La8IrIn2 (space group C2/m) by r²SCAN -> states at the Fermi level 0.95 per eV per atom
monoclinic Sr3In2Ge4 (space group C2/m, no. 12) by r²SCAN -> states at the Fermi level 0.067 per eV per atom
Co2CuGe2 (space group Pmma) by r²SCAN -> states at the Fermi level 0.41 per eV per atom
Y3Pt2Si2 (space group Cmcm) by r²SCAN -> states at the Fermi level 0.57 per eV per atom
orthorhombic Mg4In5Bi (space group Pmmm, no. 47) by r²SCAN -> states at the Fermi level 0.40 per eV per atom
monoclinic FeRuSb6 (space group C2/m, no. 12) by r²SCAN+rVV10 -> states at the Fermi level 0.18 per eV per atom
Zr3InN (space group C2/m) by r²SCAN -> states at the Fermi level 0.38 per eV per atom
orthorhombic Y2Pd5Ga4 (space group Fmmm, no. 69) by r²SCAN -> states at the Fermi level 0.54 per eV per atom
orthorhombic Pd5CuAl6 (space group Cmmm, no. 65) by r²SCAN -> states at the Fermi level 0.26 per eV per atom
tetragonal Ba2Au7In (space group P-4m2, no. 115) by r²SCAN -> states at the Fermi level 0.39 per eV per atom
monoclinic CaAg2RhF8 (space group P2/m, no. 10) by r²SCAN -> states at the Fermi level 0.28 per eV per atom
PtGa2Al6 (space group Immm) by r²SCAN -> states at the Fermi level 0.22 per eV per atom
cubic LaYPdCu (space group F-43m, no. 216) by r²SCAN -> states at the Fermi level 0.75 per eV per atom
monoclinic CaAgIn3 (space group P21/m, no. 11) by r²SCAN -> states at the Fermi level 0.32 per eV per atom
tetragonal Y3Fe4B4C3 (space group I4/mmm, no. 139) by r²SCAN -> states at the Fermi level 0.29 per eV per atom
monoclinic ScZrSn2 (space group P2/c, no. 13) by r²SCAN -> states at the Fermi level 0.30 per eV per atom